* trigonal SnMn2F6 (P-31m, #162), V_F^0, supercell size: 27 atoms: DD-PBE0 (remark: doubtful) calculated largest eigenvalue gap in the neighborhood of the Fermi level 2.734 eV
* Sc2Mg2Ag (I4/mmm), (101) surface, ending in half a plane of Ag over Mg: r2SCAN isotropic surface stress f (tensile positive) 1.2 N/m
* tetragonal InPd5Ni2La2 (P4/mbm, #127): r2SCAN density of electronic states at εF 0.40 per eV per atom
* tetragonal InCr2 (I4/mmm, #139): RPA@r2SCAN E_f 0.21 eV per atom